DFT results

| compound | symmetry | case | functional | result |
|---|---|---|---|---|
| Li5NbO5 | No. 12 | hole carriers | r2SCAN with spin–orbit coupling | Seebeck coefficient at 900 K (doping 1e+18 per cm³) 858 μV/K; Seebeck coefficient at 900 K (doping 1e+19 per cm³) 660 μV/K; Seebeck coefficient at 900 K (doping 1e+20 per cm³) 462 μV/K; Seebeck coefficient at 900 K (doping 1e+21 per cm³) 266 μV/K |
| CaPdAuBi | No. 216 | - | r²SCAN | energy of formation -0.55 eV per atom |
| Ba2SiSe5 | No. 8 | - | SevenNet-l3i5 (machine-learned potential) | volume 31.7 Å³ per atom |
| Ni3Pt4Al2 | C2/m | - | r²SCAN | states at the Fermi level 0.68 per eV per atom |
| Ba4Ca2HfO8 | I4/mmm | - | GGA-PBEsol | mean electronic relative permittivity 3.916; long-wavelength refractive index (mean over directions) 1.979; birefringence (extraordinary less ordinary index) 0.004 |
| Ru2RhPt | No. 99 | - | r²SCAN | mean Bader charge (Ru) 0.15 e; mean Bader charge (Rh) -0.01 e; mean Bader charge (Pt) -0.29 e |
| Al0.6875Ga0.3125Sb/AlSb heterostructure on a (110) AlSb substrate | - | - | HSE06 with spin–orbit coupling | electron barrier from the first layer into the second 0.056 eV; hole barrier from the first layer into the second 0.158 eV; theoretical first layer's gap 1.329 eV; theoretical second layer's gap 1.543 eV |
| Bi4V2O11 | No. 8 | hole carriers | HSE06 with spin–orbit coupling | Seebeck coefficient at 300 K (doping 1e+18 per cm³) 586 μV/K; Seebeck coefficient at 300 K (doping 1e+19 per cm³) 389 μV/K; Seebeck coefficient at 300 K (doping 1e+20 per cm³) 200 μV/K; Seebeck coefficient at 300 K (doping 1e+21 per cm³) 61 μV/K |